First-principles data

NbC (100)/monolayer PbI2 / r²SCAN+rVV10 / work of adhesion W_adh for rigid separation 0.351 J m-2 / interface distance d 3.353 Å / work function Φ of the contact 3.657 eV / shift of the vacuum level caused by the 2D overlayer 0.002 eV
monolayer antimonene on Mg(0001) / r²SCAN+rVV10 / work of adhesion W_adh for rigid separation 0.469 J m-2 / interface distance d 2.79 Å / work function Φ of the contact 3.93 eV / shift of the vacuum level caused by the 2D overlayer 0.232 eV